Simulation summary

Within r2SCAN+rVV10, Rb2ThCl4F2 (space group C2/m, monoclinic) is found to have a per-atom electron population of the occupied Rb(4p) states of 6.0, a VBM-referenced center of mass of the occupied Rb 4p partial DOS of -8.24 eV, a per-atom electron population of the occupied Th(6d) states of 1.4, a VBM-referenced center of mass of the occupied Th 6d partial DOS of -2.27 eV, a per-atom electron population of the occupied Th(5f) states of 0.6 and a VBM-referenced center of mass of the occupied Th 5f partial DOS of -1.61 eV.
Within DFT-r2SCAN, Ta2V3Si (space group R-3m, rhombohedral) is found to have a per-atom electron population of the occupied Ta(5d) states of 4.1, a barycentre of the filled part of the Ta 5d band referenced to the Fermi energy of -1.78 eV, a per-atom electron population of the occupied V(3d) states of 4.0, a barycentre of the filled part of the V 3d band referenced to the Fermi energy of -1.48 eV, a per-atom electron population of the occupied Si(3p) states of 3.0 and a barycentre of the filled part of the Si 3p band referenced to the Fermi energy of -3.74 eV.
Rb2Th(SH)2S2 (space group C2/m, monoclinic) was studied in r2SCAN+rVV10, where its per-atom electron population of the occupied Rb(4p) states equals 6.0, its VBM-referenced center of mass of the occupied Rb 4p partial DOS equals -10.02 eV, its per-atom electron population of the occupied Th(6d) states equals 2.2, its per-atom electron population of the occupied Th(5f) states equals 0.6, its VBM-referenced center of mass of the occupied Th 5f partial DOS equals -0.77 eV and its per-atom electron population of the occupied H(1s) states equals 0.5.
Mn2Cm3Sb3O14 (space group R-3m, rhombohedral) was studied in r2SCAN+U, where its per-atom electron population of the occupied Mn(3d) states equals 5.1, its VBM-referenced center of mass of the occupied Mn 3d partial DOS equals -2.79 eV, its Cm 6d electron count per atom (filled states) equals 1.1, its centre of the filled Cm 6d band with respect to the valence band maximum equals -4.22 eV, its Cm 5f electron count per atom (filled states) equals 7.1 and its centre of the filled Cm 5f band with respect to the valence band maximum equals -1.80 eV.
Y2GeI2 (space group R-3m, rhombohedral) was studied in r2SCAN+rVV10, where its per-atom electron population of the occupied Y(4d) states equals 1.9, its per-atom electron population of the occupied Ge(4s) states equals 1.4, its VBM-referenced center of mass of the occupied Ge 4s partial DOS equals -7.60 eV, its per-atom electron population of the occupied Ge(4p) states equals 3.4, its VBM-referenced center of mass of the occupied Ge 4p partial DOS equals -1.14 eV and its per-atom electron population of the occupied I(5p) states equals 5.3.
DyZnGa (space group P63/mmc, hexagonal) was studied in DFT-r2SCAN, where its per-atom electron population of the occupied Ga(4p) states equals 2.9 and its barycentre of the filled part of the Ga 4p band referenced to the Fermi energy equals -2.18 eV.
Within DFT-r2SCAN, Ru5Ir3 (space group Pmm2, orthorhombic) is found to have a per-atom electron population of the occupied Ru(4d) states of 7.1, a barycentre of the filled part of the Ru 4d band referenced to the Fermi energy of -3.40 eV, a per-atom electron population of the occupied Ir(5d) states of 7.8 and a barycentre of the filled part of the Ir 5d band referenced to the Fermi energy of -4.12 eV.
Tl4PbPu3O12 (space group Im-3m, cubic) was studied in r2SCAN+U, where its per-atom electron population of the occupied Pb(6p) states equals 0.9, its VBM-referenced center of mass of the occupied Pb 6p partial DOS equals -4.24 eV, its per-atom electron population of the occupied Pu(6d) states equals 1.7, its VBM-referenced center of mass of the occupied Pu 6d partial DOS equals -3.99 eV, its per-atom electron population of the occupied Pu(5f) states equals 4.7 and its VBM-referenced center of mass of the occupied Pu 5f partial DOS equals -2.03 eV.
Within r2SCAN+rVV10, C16H20MnN10O4S2 (space group P-1, triclinic) is found to have a per-atom electron population of the occupied Mn(3d) states of 5.2, a VBM-referenced center of mass of the occupied Mn 3d partial DOS of -1.76 eV, a per-atom electron population of the occupied C(2p) states of 2.4, a VBM-referenced center of mass of the occupied C 2p partial DOS of -6.02 eV, a per-atom electron population of the occupied O(2p) states of 4.9 and a VBM-referenced center of mass of the occupied O 2p partial DOS of -5.21 eV.
Within r2SCAN+rVV10, TlIn2Ga3I6 (space group C2/m, monoclinic) is found to have a per-atom electron population of the occupied Ga(4s) states of 2.0, a VBM-referenced center of mass of the occupied Ga 4s partial DOS of -4.13 eV, a per-atom electron population of the occupied Ga(4p) states of 1.1, a per-atom electron population of the occupied I(5p) states of 5.1 and a VBM-referenced center of mass of the occupied I 5p partial DOS of -2.81 eV.
K3Ca2BiO6 (space group C2/m, monoclinic) was studied in DFT-r2SCAN, where its per-atom electron population of the occupied O(2p) states equals 5.2 and its VBM-referenced center of mass of the occupied O 2p partial DOS equals -0.95 eV.
CaRuIrGa2 (space group P4/nmm, tetragonal) was studied in DFT-r2SCAN, where its per-atom electron population of the occupied Ru(4d) states equals 7.4, its barycentre of the filled part of the Ru 4d band referenced to the Fermi energy equals -2.11 eV, its per-atom electron population of the occupied Ir(5d) states equals 8.3, its barycentre of the filled part of the Ir 5d band referenced to the Fermi energy equals -2.53 eV, its per-atom electron population of the occupied Ga(4s) states equals 1.2 and its barycentre of the filled part of the Ga 4s band referenced to the Fermi energy equals -6.87 eV.
Within DFT-r2SCAN, LaCu6Al6 (space group Immm, orthorhombic) is found to have a per-atom electron population of the occupied Al(3p) states of 2.4 and a barycentre of the filled part of the Al 3p band referenced to the Fermi energy of -3.76 eV.
NiRh3Ge4 (space group Pm, monoclinic) was studied in DFT-r2SCAN, where its per-atom electron population of the occupied Ge(4p) states equals 2.6 and its barycentre of the filled part of the Ge 4p band referenced to the Fermi energy equals -3.75 eV.
Within DFT-r2SCAN, Ba2Lu2O5 (space group Ima2, orthorhombic) is found to have a per-atom electron population of the occupied O(2p) states of 5.1 and a VBM-referenced center of mass of the occupied O 2p partial DOS of -2.06 eV.
CeCr(AsO4)2 (space group P-3, trigonal) was studied in r2SCAN+U, where its per-atom electron population of the occupied Ce(5d) states equals 1.0, its VBM-referenced center of mass of the occupied Ce 5d partial DOS equals -3.89 eV, its per-atom electron population of the occupied Ce(4f) states equals 1.2, its VBM-referenced center of mass of the occupied Ce 4f partial DOS equals -0.13 eV, its per-atom electron population of the occupied Cr(3d) states equals 4.0 and its VBM-referenced center of mass of the occupied Cr 3d partial DOS equals -2.78 eV.